Computed values

Formula	Space group	Method	Remark	Result
Cu2PdRhSc4	No. 166	DFT (r2SCAN)	-	volume of the unit cell (hexagonal axes) 411.4 Å³; number of formula units Z 3
F6NaRu	No. 148	HISS	doubtful: it relaxed to a cell whose proportions differ from the given one's by over 8%	volume of the unit cell (hexagonal axes, Z = 3) 418.6 Å³